crystal, symmetry, method, result
WNb2Mo5, I4/mmm, PET-OMAD-S (machine-learned potential), unit cell volume 253.5 Å³; number of formula units Z 2; volume per atom 15.84 Å³
La4AsO4I, P4/mmm, r2SCAN+rVV10, unit cell volume 219.1 Å³; number of formula units Z 1